Calculated properties

With r2SCAN with HSE06 band edges, we obtain for the oxygen self-interstitial in ScInO3 (R-3, #148) (at the defect's most favorable μ limit) a formation energy with Fermi level at valence band top (charge +2) of 1.30 eV, a formation energy with Fermi level at valence band top (charge +1) of 1.75 eV, a formation energy with Fermi level at valence band top (charge 0) of 2.69 eV, a formation energy with Fermi level at valence band top (charge -1) of 5.88 eV and a formation energy with Fermi level at valence band top (charge -2) of 8.76 eV.

Calculations on negative charge carriers (e⁻) in La2Zr2O7 (lanthanum zirconate) (Cmc2_1, #36) with r2SCAN+SOC yield a Seebeck coefficient at 600 K (doping 1e+18 per cm³) of -651 μV/K, a Seebeck coefficient at 600 K (doping 1e+19 per cm³) of -453 μV/K, a Seebeck coefficient at 600 K (doping 1e+20 per cm³) of -256 μV/K and a Seebeck coefficient at 600 K (doping 1e+21 per cm³) of -68 μV/K.

With Boltzmann equation in PET-MAD, on a structure that the potential relaxed and DFT didn't, we obtain for Hf3N4 (Pnma) (temperature: 300) a share of the lattice thermal conductivity that is tunnelling between modes at 300 K by the Boltzmann equation in a learned potential of 10.37 %, a share of the heat-carrying phonons' scattering that is by four-phonon collisions at 300 K by the Boltzmann equation in a learned potential of 7.7 %, a free path beyond which half of the heat is carried at 300 K by the Boltzmann equation in a learned potential of 13.8 nm, a lattice thermal conductivity along a at 300 K by the Boltzmann equation in a learned potential of 3.58 W/(m K), a lattice thermal conductivity along b at 300 K by the Boltzmann equation in a learned potential of 8.57 W/(m K) and a lattice thermal conductivity along c at 300 K by the Boltzmann equation in a learned potential of 3.41 W/(m K).

With DFT (r2SCAN), we obtain for TiMoN2 (P4/mmm, #123) a volume of 9.9 Å³/atom.

Calculations on In2Zn2O5 (P-3m1, #164) with DFT (LDA) (remark: doubtful) yield a hole mass (harmonic mean over directions) of 1.770 m_e.

Calculations on ordered GaAs0.8Sb0.2 (R3m, #160) (pressure: 3 GPa) with PET-OMAD-S (machine-learned potential) yield a volume of 22.8 Å³/atom.

With DFT (r2SCAN), we obtain for Ti5C2N3 (Immm) (+3% biaxial strain in the (001) plane, other dimensions held) a density of states within about 0.2 eV of the Fermi level of 0.364 states/eV per atom, an energy relative to the unstrained cell of 35.74 meV/atom and a mean in-plane stress, positive in tension of 18.41 GPa.

Calculations on a (110) slab of Zr3Se4 (C2/m, #12) (film 10.4 angstroms in thickness) with DFT (LDA) yield a work function of 4.50 eV.

With DFT (r2SCAN), we obtain for CsKSnF6 (P312) an electron density of states mass of 0.70 m_e, an effective density of conduction states at 300 K of 1.5e+19 per cm³, a distance to the next conduction band of 3.00 eV, a hole mass of 34 m_e, a hole density of states mass of 17 m_e and an effective density of valence states at 300 K of 1.7e+21 per cm³.

With r2SCAN+rVV10, we obtain for Na2GaAlTe4 (I-4) a distance to the next valence band of 0.48 eV.

With r2SCAN+U, we obtain for CaYMo2O6 (Pm) an energy above hull of 9 meV/atom and a density of 5.65 g/cm³.

Calculations on Tb2Mg (I4/mmm) with DFT (r2SCAN) yield an electrons per atom (filled shells, Tb 5d) of 2.3 and a band centre from the Fermi level (filled shells, Tb 5d) of -0.99 eV.